First-principles data

We ran HSE06 fit to orders, Monte Carlo on manganese(II) sulfide (MnS) (space group P63/mmc) (transition: Néel) and found that its Néel temperature by the fit to orders in HSE06 is 484 K. Experiment gives MnS (Fm-3m) a Néel temperature of 160 K (fcc magnetic ion lattice).